First-principles data

trigonal BiCoRhO6 (No. 149) was studied in r²SCAN+U, where its Bi 6s partial density of states at the Fermi level per eV per Bi atom equals 0.13, its Bi 6p partial density of states at the Fermi level per eV per Bi atom equals 0.040, its Co 3d partial density of states at the Fermi level per eV per Co atom equals 0.25, its Rh 4d partial density of states at the Fermi level per eV per Rh atom equals 1.11 and its O 2p partial density of states at the Fermi level per eV per O atom equals 0.27. Within r²SCAN+rVV10, a cubic ZnGa2O4 (100)/cubic PbSe (100) stack is found to have a shortest interatomic distance across the interface of 2.25 Å. Within HSE06, tetragonal YFe2Ga2C (No. 123) (-3% biaxial strain in the (001) plane) is found to have a lowest q = 0 optical phonon frequency ν_opt (minus sign if imaginary) of 129.8 cm⁻¹. Pt3Bi2Se2 (I213) was studied in r²SCAN, where its ε″ (interband, 3 eV) equals 14 and its ε″ (interband, 5 eV) equals 7.8. SrH2GeO2BrCl (Cm) was studied in PBEsol, where its lowest q = 0 optical phonon frequency ν_opt (minus sign if imaginary) equals -149.8 cm⁻¹, its ε∞ (isotropic average) equals 4.112 and its n∞ (orientational average) equals 2.028. A neutral Mg interstitial in MgZn3SeTe3 (Cm) (32-atom cell, from the pure elements) was studied in LDA (remark: doubtful: it includes the strain energy of another functional's geometry), where its E_f equals 0.31 eV. tetragonal Y2Pd4ZnGe3 (No. 115) was studied in r²SCAN, where its main component Vzz of the EFG tensor at Y equals 2.40 ×10²¹ V/m², its electric field gradient asymmetry η at the yttrium nucleus equals 0.66, its main component Vzz of the EFG tensor at Zn equals -1.09 ×10²¹ V/m², its electric field gradient asymmetry η at the zinc nucleus equals 0.00, its abs(CQ) for Zn equals 3.21 MHz and its highest ν_NQR(Zn) equals 0.964 MHz. Within r²SCAN, a (0001) slab of trigonal BaRhRuO6 (No. 149) (top layer a half-occupied layer of Ba, then 3 O) is found to have a half the trace of the surface stress tensor (tensile positive) of -0.6 N/m. A neutral Ge vacancy (4-fold site) in Ba2Pt4NiGe3 (P-4m2) (30-atom cell) was studied in r²SCAN+SOC, where its density of states within about 0.4 eV of the Fermi energy equals 0.659 states/eV per atom. triclinic Bi12PtCl12 (No. 1) was studied in r²SCAN+rVV10, where its convex hull distance ΔE_hull equals 23 meV per atom, its atomization energy per atom equals 2.89 eV/atom, its ρ equals 6.89 g/cm^3 and its SOC-corrected formation energy equals -0.761 eV/atom. orthorhombic Al5Sb3Te3 (No. 25) was studied in the RPA on formation and cohesion (on r²SCAN's orbitals), where its RPA cohesive energy equals 3.27 eV/atom and its RPA formation energy equals -0.46 eV/atom. Within r²SCAN+rVV10, Cs3PbCd2Br9 (P-3m1) is found to have a ΔEf of -1.48 eV/atom.